DFT results

When In5P2BiSb2 (R3m) is calculated with PBEsol, the atomic volume is 31.3 A^3/atom. We ran r2SCAN on cubic barium fluoride (without spin polarization) and found that its ΔE_f is -4.19 eV per atom. Experiment gives BaF2 (Fm-3m) a formation enthalpy of -1207.1 kJ/mol (298 K). When a phosphorus dopant on a silicon site next to a hydrogen interstitial defect in α-quartz silica (P3221) is calculated with HSE06 (remark: P_Si–H_i(+2) is lower with its parts further apart), the (2+/0) defect level above the top of the valence band is 3.20 eV. We ran HSE06 with r2SCAN's spin-orbit shift on a bilayer with WTeS on top of MoSe2 and found that its theoretical E_g(bottom layer) is 1.795 eV and its theoretical E_g(top layer) is 1.649 eV.